Calculated properties

Within DFT (PBEsol), Mn2AlSi [P4/mmm] (remark: another spin order may be lower) is found to have a total magnetic moment of 2.53 μB per formula unit.

Within r²SCAN+rVV10, Na2O12Pt3Sb2 [No. 2] is found to have a total spin moment per formula unit of 0.00 μB.